Simulation summary

Li5Ag3MnO6 [Cc] / PBE+U / cell volume (60 atoms): 736.8 Å³ / volume per atom: 12.28 Å³
MgZnBe2Te4 [P21] / r2SCAN / unit cell volume: 425.9 Å³ / number of formula units Z: 2
LiMg2Zn [Fm-3m] / r2SCAN / unit cell volume: 283.2 Å³ / number of formula units Z: 4
WTiIr2Co4 [Amm2] / PET-OMat-S (machine-learned potential) / cell volume V (16 atoms): 203.4 Å³ / volume per atom: 12.71 Å³